Simulation summary

Mg5ZnGa6 [Immm] by r2SCAN meta-GGA → unit-cell volume (Z = 2) 431.3 Å³
Re-Al compound Re2Al [I4/mmm] by AM05 → volume of the conventional unit cell 84.19 Å³, number of atoms in the cell 6
kesterite-type Cu2S4SnZn by HSEsol → unit cell volume 311.7 Å³, number of atoms in the cell 16
lead gallium tantalum oxide (PbGaTaO6) [P312] by r2SCAN+rVV10 → volume of the unit cell 105.0 Å³, number of atoms in the cell 9
LiNi4O4F [P4/nmm] by r2SCAN+U → unit cell volume (Z = 2) 180.0 Å³
magnesium silver arsenide (MgAg4As2) [R-3m] by r2SCAN meta-GGA → unit cell volume (hexagonal axes) 387.9 Å³, number of formula units Z 3
MnO6SbTl [P312] by r2SCAN+U → unit-cell volume (9 atoms) 107.0 Å³, volume per atom 11.89 Å³
CdPbSSe [P3m1] by TM → cell volume V 111.5 Å³, number of formula units Z 1
GaY2Ag [Fm-3m] by AM05 → conventional cell volume 364.5 Å³, number of formula units Z 4
Ta-W compound TaW8 [I4/mmm] by r2SCAN meta-GGA → volume of the conventional unit cell 290.2 Å³, number of formula units Z 2
Na-Cd-Pb compound Na2CdPb [F-43m] by PET-OMAD-S (machine-learned potential) → unit cell volume 396.4 Å³, number of formula units Z 4
hexagonal perovskite Ba5Nb4O15 by PBE0 → unit cell volume (Z = 1) 343.2 Å³
calcium vanadium oxide (Ca2V2O7) [P-1] by r2SCAN meta-GGA → volume of the unit cell 289.7 Å³, number of formula units Z 2
BaSrTa2O6 [P4/mmm] by mBEEF → unit cell volume 133.8 Å³, number of formula units Z 1, volume per atom 13.38 Å³
CuAg2TaSe4 [P-42m] by PET-OMat-S (machine-learned potential) → cell volume V 224.2 Å³, number of atoms in the cell 8, volume per atom 28.03 Å³
copper manganese antimonide (CuMnSb) [I-4m2] by PET-OMat-S (machine-learned potential) → volume of the conventional unit cell 113.8 Å³, number of formula units Z 2